DFT results

[DFT (r2SCAN)] HfGa2-type Al2Ti (001) surface, Al termination above Ti: work function = 4.32 eV